First-principles data

According to rVV10, BiCrI6 (C2) has an electron effective mass of 1.32 m_e.